Calculated properties

r2SCAN meta-GGA run on K2O7W2 (P21/c) finished: strongest IR peak position = 714 cm-1, infrared intensity IIR of the strongest IR-active phonon = 3436 km/mol, infrared intensity sum = 12602 km/mol, highest polar LO phonon frequency = 927 cm-1
HSE06 hybrid DFT run on Be4MgTe5 (I-4m2) finished: calculated minimum direct energy gap = 2.793 eV, harmonic mean of the directional hole effective masses = 0.377 mₑ, median energy of optical transitions = 5.969 eV
r2SCAN with HSE06 band edges run on SrP3 (C2/m), Si on P's site, site 4i at 0.42 0 0.13, in the growth that favours it most finished: formation energy at the VBM for charge state 0 = 1.28 eV, formation energy at the VBM for charge state -1 = 1.31 eV
DFT (PBEsol) run on ordered Hg0.4Zn0.6S (R3m), ε_[1-100] = -1%, uniaxial finished: calculated electronic band gap = 0.5 eV
r2SCAN+rVV10 run on I41md NbAs(103)/Pnma YScO3(100) finished: minimum interfacial distance = 2.01 angstrom, interfacial dipole = 1.33 eV
DFT (PBEsol) run on BeSSeTeZn2 (C2) finished: orientationally averaged electronic relative permittivity εr,∞ = 7.279, static refractive index n(0) averaged over directions = 2.698
r2SCAN meta-GGA run on Mg2RhSn2 (C2/m) finished: C44 = 12.5 GPa, C55 = 31.3 GPa, C66 = 22.7 GPa, C15 = -0.3 GPa, C25 = 6.2 GPa, C35 = -6.7 GPa
r2SCAN meta-GGA run on Bi2SnZn (Fm-3m) finished: theoretical density = 9.200 g/cm3, mean NN distance = 3.280 angstrom, lattice parameter a = 7.575 angstrom, average Zn-site bond length (8 nearest neighbors) = 3.280 angstrom